Simulation summary

According to hybrid DFT (HSE06), monoclinic CsBiGeTe3 (#11) has a calculated electronic band gap of 1.2 eV.
According to DFT (r2SCAN), L12 YTl3 has a calculated Eg (with SOC) of 0.00 eV. Experimentally, YTl3 (Pm-3m) has a band gap of 0 eV (L1_2, a metal, no gap).
At the DFT (r2SCAN) level, the (111) face of cubic NiPt7 (#225) shows a r2SCAN molecular adsorption energy of H2O of -0.72 eV.
At the optB86b-vdW level, the (101) face of tetragonal CaNiAgGe (#129) (film thickness 11.0 Å) shows a DOS within ~0.2 eV of EF of 0.462 states/eV per atom.
According to DFT (r2SCAN), monoclinic ScCo2Si3 (#12) has a density of electronic states at εF of 0.28 per eV per atom.
At the MS1 level, Ba4TiRu3O12 (R-3m) (at 2.5 GPa) (remark: doubtful: the average over energy may be far from the value at the Fermi level itself, and can even change the other way) shows a DOS within ~0.4 eV of EF of 0.302 states/eV per atom and a spin polarisation in the vicinity of the Fermi level of -42.85 %.
According to DFT (r2SCAN), the (20-1) surface of ScZr5N4 (C2/m) (ending in half a plane of Zr over Zr and 2 N) has a work function Φ of 3.6 eV.
At the hybrid DFT (HSE06) level, tetragonal ordered Hf0.2Zr0.8Zn (#123) (+1.6% axial strain in the [100] direction) shows a V/N of 18 Å^3/atom.